Computed values

Q: What does r²SCAN+SOC give for Cu2HgSiS4 in Pmn21?
A: The valence spin splitting is 1 meV, the valence spin splitting coefficient α is 0.06 eV Å and the conduction spin splitting is 0.00 meV.

Q: What does r²SCAN+SOC give for NaSeO<sub>2</sub>Br in No. 11?
A: The valence spin splitting is 0.00 meV, the valence spin splitting coefficient α is 0.00 eV Å, the conduction spin splitting is 0.00 meV and the conduction spin splitting coefficient α is 0.00 eV Å.

Q: What does r²SCAN+SOC give for CsTaMoO<sub>6</sub> in No. 74?
A: The valence spin splitting is 0.00 meV, the valence spin splitting coefficient α is 0.00 eV Å, the conduction spin splitting is 0.00 meV and the conduction spin splitting coefficient α is 0.00 eV Å.

Task: estimate the r²SCAN+SOC result for Cs2AgLaI6 in P-3m1.
Answer: valence spin splitting 0.00 meV, valence spin splitting coefficient α 0.00 eV Å, conduction spin splitting 0.00 meV and conduction spin splitting coefficient α 0.00 eV Å

Q: What does r²SCAN+SOC give for fluorobenzoic acid in No. 14?
A: The valence spin splitting is 0.00 meV, the valence spin splitting coefficient α is 0.00 eV Å, the conduction spin splitting is 0.00 meV and the conduction spin splitting coefficient α is 0.00 eV Å.

Task: estimate the r²SCAN+SOC result for ordered FrBr<sub>0.5</sub>Cl<sub>0.5</sub> in No. 166.
Answer: valence spin splitting 0.00 meV, valence spin splitting coefficient α 0.00 eV Å, conduction spin splitting 0.00 meV and conduction spin splitting coefficient α 0.00 eV Å

Q: What does r²SCAN+SOC give for NaBiMgCl<sub>6</sub> in No. 163?
A: The valence spin splitting is 0.00 meV, the valence spin splitting coefficient α is 0.00 eV Å, the conduction spin splitting is 0.00 meV and the conduction spin splitting coefficient α is 0.00 eV Å.

Task: estimate the r²SCAN+SOC result for Rb3CeAc3O8 in R-3m.
Answer: valence spin splitting 0.00 meV, valence spin splitting coefficient α 0.00 eV Å, conduction spin splitting 0.00 meV and conduction spin splitting coefficient α 0.00 eV Å

Q: What does r²SCAN+SOC give for MgSb2O4 in P42/mbc?
A: The valence spin splitting is 0.00 meV, the valence spin splitting coefficient α is 0.00 eV Å, the conduction spin splitting is 0.00 meV and the conduction spin splitting coefficient α is 0.00 eV Å.

Task: estimate the r²SCAN+SOC result for LiYO<sub>2</sub> in No. 62.
Answer: valence spin splitting 0.00 meV, valence spin splitting coefficient α 0.00 eV Å, conduction spin splitting 0.00 meV and conduction spin splitting coefficient α 0.00 eV Å

Task: estimate the r²SCAN+SOC result for Sr<sub>2</sub>(PO<sub>4</sub>)I in No. 14.
Answer: valence spin splitting 0.00 meV, valence spin splitting coefficient α 0.00 eV Å, conduction spin splitting 0.00 meV and conduction spin splitting coefficient α 0.00 eV Å

Task: estimate the r²SCAN+SOC result for Ba<sub>3</sub>Sb<sub>4</sub> in No. 43.
Answer: valence spin splitting 140 meV, conduction spin splitting 8 meV and conduction spin splitting coefficient α 0.31 eV Å